First-principles data

Calculations on Cu₆PtNiIrCo (space group Pm) (1 + 1 superlattice) with PBEsol+DMFT yield a γ_el of 42.89 mJ/(mol K²).

With PBEsol+DMFT, we obtain for NiVAs (space group Pnma) (+2% uniaxial strain along [100]) a γ_el of 3.948 mJ/(mol K²).

Calculations on Sn₃NiBa (space group I4mm) with PBEsol+DMFT at 600 K with a fixed double counting yield a magnetic-ion contribution to the states at the poorer edge of the DMFT gap (0 if there is no gap or a wide band sets it) of 0.00 % and an electronic heat capacity coefficient by DMFT of 4.75 mJ/(mol K²).

Calculations on Ga₄PdSr (space group Pmma) with r²SCAN yield an energy above hull (E_hull) of 114 meV atom⁻¹, an E_coh per atom of 3.34 eV atom⁻¹, an electronic DOS g(E_F) of 0.28 per eV per atom, an unenhanced Sommerfeld coefficient γ of 3.96 mJ/(mol K²) and a D_calc of 6.50 g/cm^3.

Calculations on ZnRh₃Ag₂ (space group P4/mmm) (on the lattice of Ag2Cu3Zn) with PBEsol+DMFT yield a γ_el of 28.014 mJ/(mol K²).

Calculations on Bi₂AgK₅ (space group R3̄m) with r2SCAN+rVV10 yield a S_vib at 50 K of 98.4 J/(mol K), a S_vib at 100 K of 204.8 J/(mol K), a S_vib at 200 K of 333.6 J/(mol K), a S_vib at 298 K of 411.2 J/(mol K), a S_vib at 600 K of 549.6 J/(mol K) and a S_vib at 1000 K of 651.2 J/(mol K).

With r²SCAN, we obtain for Ga₂CaAs₂ (space group P6₃/mmc) a heat capacity at constant volume (50 K) of 36.0 J/(mol K), a heat capacity at constant volume (100 K) of 80.0 J/(mol K), a heat capacity at constant volume (200 K) of 110.0 J/(mol K), a heat capacity at constant volume (298 K) of 117.5 J/(mol K), a heat capacity at constant volume (600 K) of 123.0 J/(mol K) and a heat capacity at constant volume (1000 K) of 124.0 J/(mol K).

With r²SCAN, we obtain for sulvanite-type copper vanadium telluride (Cu3VTe4) a mean linear thermal expansivity at 300 K of 12.46 ppm/°C, a macroscopic Grüneisen parameter at 300 K of 0.821, a C_P(T = 300 K) of 191.60 J/(mol K) and a third-law entropy at 298.15 K of 305.60 J/(mol K).

With r²SCAN, we obtain for HfTiNi4Al2 (space group P-6m2) an energy above hull (E_hull) of 35 meV atom⁻¹, an E_coh per atom of 5.21 eV atom⁻¹, an electronic DOS g(E_F) of 0.65 per eV per atom, an unenhanced Sommerfeld coefficient γ of 12.16 mJ/(mol K²), a D_calc of 7.85 g/cm^3 and a formation energy with SOC of -0.611 eV atom⁻¹.

Calculations on WMnP₂ (space group P6₃/mmc) with PBEsol+DMFT yield a γ_el of 43.20 mJ/(mol K²).

Calculations on In₄PdBa (space group Pmma) with r²SCAN yield an energy above hull (E_hull) of 45 meV atom⁻¹, an E_coh per atom of 3.16 eV atom⁻¹, an electronic DOS g(E_F) of 0.32 per eV per atom, an unenhanced Sommerfeld coefficient γ of 4.50 mJ/(mol K²) and a D_calc of 7.32 g/cm^3.

Calculations on Al₃Ag₂Y (space group P6/mmm) with r²SCAN yield an energy above hull (E_hull) of 0.0 meV atom⁻¹, an E_coh per atom of 3.80 eV atom⁻¹, an electronic DOS g(E_F) of 0.24 per eV per atom, an unenhanced Sommerfeld coefficient γ of 3.36 mJ/(mol K²) and a D_calc of 5.72 g/cm^3.

With r2SCAN+U, we obtain for V₄MgO₁₀ (space group P1̄) a S_vib at 50 K of 10 J/(mol K), a S_vib at 100 K of 48 J/(mol K), a S_vib at 200 K of 152 J/(mol K), a S_vib at 298 K of 246 J/(mol K), a S_vib at 600 K of 462 J/(mol K) and a S_vib at 1000 K of 640 J/(mol K).

With a learned potential, harmonic, at constant volume, without any electrons' part, on a structure that the potential relaxed and DFT didn't, we obtain for magnesium dititanate (MgTi₂O₅) (space group C2/c) a MLIP harmonic C_V(298 K) of 144.0 J/(mol K). Experimentally, MgTi2O5 (Cmcm) has a heat capacity of 146.65 J/(mol K) (298 K).

Calculations on Ni₂ZnF₆ (space group P4₂/mnm) with r2SCAN+U yield a S_vib at 50 K of 10.8 J/(mol K), a S_vib at 100 K of 47.7 J/(mol K), a S_vib at 200 K of 133.2 J/(mol K), a S_vib at 298 K of 203.4 J/(mol K), a S_vib at 600 K of 346.5 J/(mol K) and a S_vib at 1000 K of 458.1 J/(mol K).

With r2SCAN, harmonic, at constant volume, we obtain for monoclinic yttrium oxide (Y2O3) a harmonic heat capacity C_V at 298 K (r2SCAN) of 101.0 J/(mol K). Experiment gives Y2O3 (Ia-3) a heat capacity of 103 J/(mol K).

Calculations on Pd₈SeS (space group P4̄) with PBEsol+DMFT yield a γ_el of 12.62 mJ/(mol K²).

Calculations on AgTaHf (space group P4/nmm) with r²SCAN yield an energy above hull (E_hull) of 29 meV atom⁻¹, an E_coh per atom of 5.78 eV atom⁻¹, an electronic DOS g(E_F) of 0.79 per eV per atom, an unenhanced Sommerfeld coefficient γ of 5.55 mJ/(mol K²), a D_calc of 13.74 g/cm^3 and a formation energy with SOC of -0.047 eV atom⁻¹.

With r²SCAN, we obtain for zinc-blende magnesium selenide (MgSe) a mean linear thermal expansivity at 300 K of 5.786 ppm/°C, a macroscopic Grüneisen parameter at 300 K of 0.604, a C_P(T = 300 K) of 45.96 J/(mol K) and a third-law entropy at 298.15 K of 63.88 J/(mol K). In experiments on MgSe (phase not stated), the standard entropy is 62.8 J/(mol K) (298 K). In experiments on MgSe (rock salt, Fm-3m), the heat capacity is 47.98 J/(mol K) (298 K).

With r²SCAN, we obtain for Ir₃La₃Si₂ (space group Pnma) an energy above hull (E_hull) of 16 meV atom⁻¹, an E_coh per atom of 6.32 eV atom⁻¹, an electronic DOS g(E_F) of 0.64 per eV per atom, an unenhanced Sommerfeld coefficient γ of 12.00 mJ/(mol K²), a D_calc of 10.05 g/cm^3 and a formation energy with SOC of -0.996 eV atom⁻¹.

Calculations on ZnIr₈Y₃ (space group R3m) with r²SCAN yield an energy above hull (E_hull) of 69 meV atom⁻¹, an E_coh per atom of 6.53 eV atom⁻¹, an electronic DOS g(E_F) of 0.90 per eV per atom, an unenhanced Sommerfeld coefficient γ of 25.6 mJ/(mol K²), a D_calc of 14.85 g/cm^3 and a formation energy with SOC of -0.638 eV atom⁻¹.

With r2SCAN+rVV10, we obtain for IrBr₂F₂ (space group Cmmm) an energy above hull (E_hull) of 0.0 meV atom⁻¹, an E_coh per atom of 3.47 eV atom⁻¹, an electronic DOS g(E_F) of 0.39 per eV per atom, an unenhanced Sommerfeld coefficient γ of 4.60 mJ/(mol K²), a D_calc of 7.28 g/cm^3 and a formation energy with SOC of -1.017 eV atom⁻¹.

With r2SCAN+rVV10, we obtain for amorphous Ge40Te60 (remark: a learned potential made the glass) a vibrational entropy at 300 K of 5.62 k_B per atom and a zero-point vibrational energy of 20.2 meV atom⁻¹.

With r²SCAN, we obtain for CoFeTi₂Sb₂ (space group R3m) an energy above hull (E_hull) of 33 meV atom⁻¹, an E_coh per atom of 4.46 eV atom⁻¹, an electronic DOS g(E_F) of 0.43 per eV per atom, an unenhanced Sommerfeld coefficient γ of 6.12 mJ/(mol K²), a D_calc of 7.28 g/cm^3 and a formation energy with SOC of -0.483 eV atom⁻¹.